First-principles data

HSE06+SOC gives electrons in Cu2MgSiSe2S2 (C2) a Seebeck coefficient S at T = 900 K and doping concentration 1e+18 cm⁻³ of -460 uV/K, a Seebeck coefficient S at T = 900 K and doping concentration 1e+19 cm⁻³ of -269 uV/K and a Seebeck coefficient S at T = 900 K and doping concentration 1e+20 cm⁻³ of -136 uV/K.